Calculated properties

[DFT (r2SCAN)] As₂Ni₇P₂Si [I4/mmm, no. 139]: width of hyperbolic range = 0.25 eV, mean interband ε2 from 800 to 2500 nm = 45
[DFT (r2SCAN)] Nb₁₀Si₇ [P3̄1m, no. 162]: width of hyperbolic range = 0.00 eV, mean interband ε2 from 800 to 2500 nm = 46
[DFT (r2SCAN)] CdPd₂Sm₂ [P4/mbm, no. 127]: width of hyperbolic range = 0.00 eV, mean interband ε2 from 800 to 2500 nm = 41
[DFT (r2SCAN)] Mg14GaSi [P-6m2]: width of hyperbolic range = 0.00 eV, mean interband ε2 from 800 to 2500 nm = 80
[r2SCAN+rVV10] BaCoGa [P4/nmm, no. 129]: width of hyperbolic range = 0.00 eV, mean interband ε2 from 800 to 2500 nm = 21
[DFT (r2SCAN)] Al₁₁LaRu [C2/m, no. 12]: width of hyperbolic range = 0.00 eV, mean interband ε2 from 800 to 2500 nm = 70
[DFT (r2SCAN)] La₃Rh₇Zn₂ [R3̄m, no. 166]: width of hyperbolic range = 0.00 eV, mean interband ε2 from 800 to 2500 nm = 58
[DFT (r2SCAN)] Cu₂NiPdSc₄ [R3̄m, no. 166]: width of hyperbolic range = 0.00 eV, mean interband ε2 from 800 to 2500 nm = 13
[DFT (r2SCAN)] Ge₂IrSr [Cmcm, no. 63]: width of hyperbolic range = 0.00 eV, mean interband ε2 from 800 to 2500 nm = 23
[DFT (r2SCAN)] ScZrRuRh [P4mm]: width of hyperbolic range = 0.00 eV, mean interband ε2 from 800 to 2500 nm = 42
[DFT (r2SCAN)] Pt₅TeZn [P4/mmm, no. 123]: width of hyperbolic range = 0.00 eV, mean interband ε2 from 800 to 2500 nm = 69
[DFT (r2SCAN)] Al₈Cu₄Lu [I4/mmm, no. 139]: width of hyperbolic range = 0.00 eV, mean interband ε2 from 800 to 2500 nm = 62